{"formula": "HfTi3O8", "sg": "P-1, #2", "xc": "r²SCAN", "electron band mass [m0]": 8.40}
{"formula": "AgCu2F6", "sg": "P21/c, #14", "xc": "HSE06", "high-frequency dielectric constant": 2.85, "index of refraction (n)": 1.69, "double refraction": 0.207, "reflectivity below the band gap": 0.066, "αe [Å³ per formula unit]": 10.3}
{"formula": "ReF6", "sg": "R-3, #148", "xc": "rVV10", "density of states within about 0.2 eV of the Fermi energy [states/eV per atom]": 1.028, "spin polarization P close to the Fermi level [%]": 99.94, "largest single-site spin moment (m_max) [μB]": 0.543}
{"formula": "cubic ZnSe", "case": "(110) facet", "xc": "r²SCAN", "remark": "on (110), next to Se and Zn", "DFT-r2SCAN reaction barrier for H2 dissociation from the adsorbed molecular precursor [eV]": 1.21, "r2SCAN activation energy for H2 dissociation from the gas phase [eV]": 1.164, "adsorption energy ΔE_ads of H2 dissociated into neighboring fragments, calculated with r2SCAN [eV]": 1.02, "ETS(H2 dissociation, r²SCAN) [eV]": 1.16}
{"formula": "CsTbS2", "sg": "P63/mmc, #194", "case": "(10-10) facet, against: GaAs", "xc": "band alignment (HSE06, as a correction to r2SCAN+rVV10)", "remark": "4f levels left out", "HSE06 conduction band offset relative to GaAs [eV]": 2.25, "Ev(GaAs) − Ev at the HSE06 level [eV]": -0.63, "minimum band offset relative to GaAs (HSE06) [eV]": -0.63}
{"formula": "Y3MgPt8", "sg": "R3m, #160", "xc": "r²SCAN", "bare conduction-electron plasma energy Ep [eV]": 3.44, "lowest principal unscreened plasma frequency [eV]": 3.39, "percentage of solar radiation absorbed by an opaque slab [%]": 40, "visible transmittance T_vis at a film thickness of 10 nm [%]": 15, "width of the energy range where the principal components of Re ε differ in sign [eV]": 0.00, "mean interband ε″ (800–2500 nm)": 41}
{"formula": "TmAcWO6", "sg": "P312, #149", "case": "niobium atom occupying a tungsten lattice site (Nb_W)", "xc": "r2SCAN with HSE06 band edges", "FWHM at room temperature of the luminescence from electron capture by a centre of charge 0 [eV]": 0.69}
{"formula": "Mg2TeSe", "sg": "Cm, #8", "case": "fluorine atom occupying a selenium lattice site (F_Se), site 2a at 0.93 0 0.29", "xc": "r2SCAN+rVV10 with HSE06 band edges", "zero-phonon transition energy for hole capture by the q = 0 defect [eV]": 2.20, "reorganisation energy λ for hole capture by a centre of charge 0 [eV]": 1.21, "avg. phonon energy (h⁺ capture at q = 0) [meV]": 22, "lower limit of the Huang-Rhys parameter for hole capture at q = 0": 55.7, "classical hole capture barrier (q = 0) [eV]": 0.20, "peak emission energy Eem for hole capture at charge 0 (if radiative) [eV]": 0.99}